Calculated properties

Formula, Space group, Case, Theory, Result
vysotskite (palladium(II) sulfide), P4_2/m, Pd-site Ru, "the study of a defect (r2SCAN, against HSE06's band edges)", defect formation energy at mid-gap under the most favorable growth conditions 1.39 eV
Re2N, P6_3/mmc, -, DFT-r2SCAN, CIELAB lightness 79; a* (CIELAB colour) 0.00; CIELAB yellow-blue coordinate b* 3; CIELAB chroma C* 3
Ti2Ir6B, P4/mmm, -, DFT-r2SCAN, DOS at E_F with SOC 0.34 per eV per atom; cohesive energy with SOC 6.62 eV per atom
Hg3CdSe4, Pmn21, -, QSGW, smallest direct gap from quasiparticle self-consistent GW 0.45 eV
Ag2Al2GeO6, C2/m, p-type conduction, r2SCAN+SOC, Seebeck coefficient S at room temperature and doping concentration 1e+18 cm⁻³ 664 uV/K; Seebeck coefficient S at room temperature and doping concentration 1e+19 cm⁻³ 466 uV/K; Seebeck coefficient S at room temperature and doping concentration 1e+20 cm⁻³ 270 uV/K; Seebeck coefficient S at room temperature and doping concentration 1e+21 cm⁻³ 89 uV/K
HgGaAlS4, I-4, -, DFT-r2SCAN, magnitude of C_Q(Al) 1.78 MHz; highest-frequency Al NQR line 0.534 MHz; EFG tensor eigenvalue V_zz for S -8.61 ×10²¹ V/m²; asymmetry parameter of the electric field gradient at S 0.52; magnitude of C_Q(S) 14.4 MHz; highest-frequency S NQR line 7.54 MHz
BaSe2, Cm, -, r2SCAN+rVV10 shifted to the HSE06 gap, refractive index n (λ → ∞) 2.37; electronic contribution to the dielectric constant 5.63; n(589 nm) 2.73; Δn(λ → ∞) 0.609; birefringence Δn at 589 nm 0.961; threshold energy for direct absorption of 1 per micrometer 2.22 eV
AgGe2SbTe4, Fmm2, -, r2SCAN+rVV10, D(E_F) 0.008 per eV per atom